Rb2Be3(CN2)4 (C2)
functional: DFT (r2SCAN)
unit-cell volume (Z = 2): 494.4 Å³

intermetallic Mo2CoNiPt3 (C2/m, No. 12)
functional: DFT (r2SCAN)
unit-cell volume: 1952 Å³
number of atoms in the cell: 140

hafnium tin vanadium sulfide (Hf2SnV2S10) (P-3m1, No. 164)
functional: rVV10
unit-cell volume: 315.8 Å³
number of atoms in the cell: 15

zincblende BN
functional: optB86b-vdW
unit-cell volume (8 atoms): 47.52 Å³

Na3AsSe4 (I-43m, No. 217)
functional: DFT (PBEsol)
unit-cell volume: 386.4 Å³
number of atoms in the cell: 16
volume per atom: 24.15 Å³

ZnSnGePAs (P1, No. 1)
functional: PET-OMAD-S (machine-learned potential)
unit-cell volume (Z = 1): 107.2 Å³

intermetallic TiRu3Al2 (P4/mmm, No. 123)
functional: DFT (r2SCAN)
unit-cell volume: 82.02 Å³
number of formula units Z: 1
volume per atom: 13.67 Å³

Ge2Mg2SeTe3 (P3m1)
functional: rev-vdW-DF2
unit-cell volume (8 atoms): 256.4 Å³
volume per atom: 32.05 Å³

In2PSb (P-4m2, No. 115)
functional: DFT (PBE)
unit-cell volume: 124.9 Å³
number of formula units Z: 1
volume per atom: 31.23 Å³

intermetallic MnRu2PtNi4 (P4/mmm, No. 123)
functional: DFT (PBEsol)
unit-cell volume: 95.40 Å³
number of formula units Z: 1
volume per atom: 11.93 Å³

ErCCl (C2/m, No. 12)
functional: r2SCAN+rVV10
unit-cell volume: 227.6 Å³
number of formula units Z: 4

fcc Pt
functional: DFT (r2SCAN)
unit-cell volume (4 atoms): 61.30 Å³

Be4BP (I4_1/amd, No. 141)
functional: DFT (r2SCAN)
unit-cell volume: 230.4 Å³
number of atoms in the cell: 24

Cd4CCl4 (I4/mmm, No. 139)
functional: PET-OMAD-S (machine-learned potential)
unit-cell volume (Z = 2): 334.4 Å³
volume per atom: 18.58 Å³

niobium tungsten silicide (Nb2WSi2) (P4/mbm, No. 127)
functional: DFT (PBEsol)
unit-cell volume: 150.6 Å³
number of atoms in the cell: 10

zirconium telluride (ZrTe) (P4/nmm, No. 129)
functional: vdW-DF3-opt1
unit-cell volume (4 atoms): 97.95 Å³

Hf2VSi2Ge (Cmmm, No. 65)
functional: PET-MAD-S 1.6 (machine-learned potential)
unit-cell volume: 195.3 Å³
number of formula units Z: 2

rubidium barium yttrium fluoride (RbBaYF6) (P-6, No. 174)
functional: hybrid DFT (HSE06)
unit-cell volume (Z = 1): 141.8 Å³
volume per atom: 15.76 Å³

hexagonal La2O2S (P-3m1, No. 164)
functional: SevenNet-0 (machine-learned potential)
unit-cell volume: 99.59 Å³
number of atoms in the cell: 5
volume per atom: 19.92 Å³

L12 TiIr3 (Pm-3m, No. 221)
functional: HSE12s
unit-cell volume (Z = 1): 55.98 Å³
volume per atom: 13.99 Å³

ruthenium tungsten oxide (RuWO5) (I4mm, No. 107)
functional: SevenNet-0 (machine-learned potential)
unit-cell volume: 247.5 Å³
number of atoms in the cell: 14

YPt4Zn2Al (R-3m)
functional: DFT (r2SCAN)
unit-cell volume (hexagonal axes, Z = 3): 395.3 Å³

cesium rubidium potassium iodide (CsRbK2I4) (P2/m, No. 10)
functional: hybrid DFT (HSE06)
unit-cell volume: 403.8 Å³
number of formula units Z: 1
volume per atom: 50.47 Å³

AgInSeS (Pm, No. 6)
functional: HISS
unit-cell volume (8 atoms): 211.8 Å³

ordered K0.2Na0.8I (Immm, No. 71)
functional: hybrid DFT (HSE06)
unit-cell volume (20 atoms): 730.0 Å³

intermetallic FePt2Zn (P4/mmm, No. 123)
functional: DFT (r2SCAN)
unit-cell volume (Z = 1): 56.48 Å³
volume per atom: 14.12 Å³

magnesium yttrium telluride (MgY2Te4) (R-3m, No. 166)
functional: rVV10
unit-cell volume (hexagonal axes, Z = 3): 689.6 Å³
volume per atom: 32.84 Å³

intermetallic TaNbAu8Ag2 (P4/mmm, No. 123)
functional: DFT (PBEsol)
unit-cell volume: 202.9 Å³
number of formula units Z: 1

tetrataenite (NiFe)
functional: PW91
unit-cell volume (Z = 1): 22.61 Å³

intermetallic MgNi5Ga2 (I4/mmm, No. 139)
functional: DFT (r2SCAN)
unit-cell volume: 188.8 Å³
number of atoms in the cell: 16
volume per atom: 11.80 Å³

Hf2ZrGeO8 (Cmmm)
functional: MACE-MPA-0 (machine-learned potential)
unit-cell volume: 290.4 Å³
number of atoms in the cell: 24
volume per atom: 12.10 Å³

Sr10Mg5W2Mo3O30 (C2/m)
functional: DFT (r2SCAN)
unit-cell volume: 1232 Å³
number of formula units Z: 2